Calculated properties

## Ag3Br [I4/mmm], (001) surface
r2SCAN+rVV10 results
surface energy γ: 0.15 J m-2

## AlTiSe₃ [Pm]
r2SCAN+rVV10 results
remark: the magnetic order is undecided
highest magnetic moment on any atom: 0.84 μB
magnetization: 0.10 T
energy gain of the FM state over the most stable alternative spin configuration: 0.0 meV per magnetic atom

## MnIBr₂ [Cm]
r2SCAN+U+rVV10 results
resistivity–mean free path product along the worst axis: 181 ×10⁻¹⁶ Ω m²
current spin polarisation P: 100 %

## Mn₄N (tetramanganese nitride) [Pm-3m], +3% biaxial strain in the (110) plane
MS1 results
electronic DOS in a window of about ±0.2 eV centered on the Fermi energy: 0.892 states/eV per atom
spin polarization around the Fermi energy: 36.10 %
largest atomic spin magnetic moment: 3.039 μB
experiment: unstrained Mn4N (Pm-3m): ordered moment = 3.9 μB (for Mn, corner Mn site)